Calculated properties

PET-OMat-S (machine-learned potential) gives monoclinic Si6GeC5 (Cm, no. 8) a unit cell volume of 295.6 Å³ and a number of atoms in the cell of 24. PET-OMat-S (machine-learned potential) gives tetragonal CsAuCl3 perovskite (I4/mmm, no. 139) a volume of the unit cell (Z = 4) of 663.0 Å³ and a volume per atom of 33.15 Å³. DFT (r2SCAN) gives α-boron a unit cell volume (hexagonal axes, 36 atoms) of 259.9 Å³. DFT (PBE) gives orthorhombic potassium trisulfide (Cmc21, no. 36) a unit cell volume (20 atoms) of 569.6 Å³ and a volume per atom of 28.48 Å³. r2SCAN+SOC predicts that Mg2Ir2Si (P4/mbm) has a cell volume V of 162.3 Å³ and a number of formula units Z of 2. MACE-MPA-0 (machine-learned potential) gives rhombohedral InGaN2 (R3m, no. 160) a unit cell volume (hexagonal axes, 12 atoms) of 166.2 Å³ and a volume per atom of 13.85 Å³. DFT (r2SCAN) gives tetragonal CaBeAsF (P4/nmm, no. 129) a volume of the unit cell of 124.0 Å³, a number of atoms in the cell of 8 and a volume per atom of 15.50 Å³. DFT (r2SCAN) predicts that tetragonal Sc4SnGe2 (I-42d, no. 122) has a unit cell volume of 598.4 Å³ and a number of formula units Z of 4. DFT (PBE) predicts that hexagonal ErCo6Ge6 (P6/mmm, no. 191) has a unit cell volume of 175.8 Å³ and a number of atoms in the cell of 13. rev-vdW-DF2 gives tetragonal Ag2CdGeTe4 (I-42m, no. 121) a volume of the unit cell of 517.3 Å³ and a number of atoms in the cell of 16. DFT (r2SCAN) gives tetragonal Cr3MnRh4 (I4/mmm, no. 139) a conventional cell volume of 218.1 Å³ and a number of formula units Z of 2. r2SCAN+rVV10 predicts that orthorhombic Zn3InAsTe3 (Pmm2, no. 25) has a volume of the unit cell of 225.1 Å³ and a number of atoms in the cell of 8. DFT (r2SCAN) predicts that orthorhombic SrNiAl2 (Cmcm, no. 63) has a unit cell volume of 333.6 Å³, a number of formula units Z of 4 and a volume per atom of 20.85 Å³. PET-OMat-S (machine-learned potential) gives orthorhombic NbIr (Pnma, no. 62) a cell volume of 262.7 Å³ and a number of formula units Z of 8. WC gives tetragonal ScAlN2 (P4/mmm, no. 123) a volume of the conventional unit cell of 39.84 Å³, a number of atoms in the cell of 4 and a volume per atom of 9.959 Å³. hybrid DFT (HSE06) gives trigonal KZn2ScSe4 (P-3m1, no. 164) a conventional cell volume (8 atoms) of 198.9 Å³ and a volume per atom of 24.86 Å³.